Computed values

orthorhombic ordered Sn0.5Si0.5O2 (Pmn21, #31) by PBE => cell volume V (12 atoms) 122.7 Å³
NaInSe2 (P-3m1) by HSE06 => cell volume V (4 atoms) 96.88 Å³
hexagonal RbK5AsBi (P-6m2, #187) by PBEsol => cell volume V 331.3 Å³, number of atoms in the cell 8
RbPtF6 (R-3m) by r2SCAN (remark: doubtful: the cell's symmetry or starting geometry may have kept it from a lower structure) => cell volume V (hexagonal axes) 387.6 Å³, number of formula units Z 3
Bi2ScCrO6 (P21/c) by r2SCAN+U => cell volume V (20 atoms) 246.8 Å³
monoclinic magnesium zinc hafnium oxide (MgZnHfO4) (Cm, #8) by PBEsol+U => cell volume V 175.9 Å³, number of formula units Z 2
rhombohedral TlZn4Sb3O12 (R3, #146) by r2SCAN => cell volume V (hexagonal axes) 759.6 Å³, number of formula units Z 3, volume per atom 12.66 Å³
orthorhombic InAsO4 (Cmcm, #63) by HSE06 => cell volume V 318.0 Å³, number of formula units Z 4, volume per atom 13.25 Å³
LiHg2AlSe4 (I-4) by TPSSh => cell volume V 420.5 Å³, number of formula units Z 2
monoclinic Ba3ReO2N3 (C2/m, #12) by r2SCAN => cell volume V 663.5 Å³, number of formula units Z 4, volume per atom 18.43 Å³
BaHg2(AsO4)2 (C2/m) by r2SCAN => cell volume V 433.4 Å³, number of formula units Z 2
NbV2C2 (R-3m) by r2SCAN => cell volume V (hexagonal axes, Z = 3) 166.8 Å³